First-principles data

* hexagonal magnesium rhodium phosphide (MgRh$_{6}$P$_{4}$) [P$\bar{6}$m2]: r2SCAN E$_{hull}$ 32 meV/atom, cohesive energy per atom 5.16 eV per atom, density of states at the Fermi energy 0.40 per eV per atom, bare linear specific-heat coefficient γ$_{b}$ 10.3 mJ/(mol K²), volumetric mass density 8.42 g/cm3
* MgMn10N8 [C2/m]: r2SCAN E$_{hull}$ 66 meV/atom, cohesive energy per atom 4.38 eV per atom, density of states at the Fermi energy 0.35 per eV per atom, bare linear specific-heat coefficient γ$_{b}$ 15.6 mJ/(mol K²), volumetric mass density 5.81 g/cm3
* tetragonal intermetallic BaYGa [P4/nmm]: r2SCAN E$_{hull}$ 51 meV/atom, cohesive energy per atom 3.46 eV per atom, density of states at the Fermi energy 0.21 per eV per atom, bare linear specific-heat coefficient γ$_{b}$ 1.47 mJ/(mol K²), volumetric mass density 4.72 g/cm3
* tetragonal zirconium chromium silicide (Zr$_{2}$CrSi$_{2}$) [P4/mbm]: r2SCAN E$_{hull}$ 95 meV/atom, cohesive energy per atom 5.53 eV per atom, density of states at the Fermi energy 0.71 per eV per atom, bare linear specific-heat coefficient γ$_{b}$ 8.40 mJ/(mol K²), volumetric mass density 5.63 g/cm3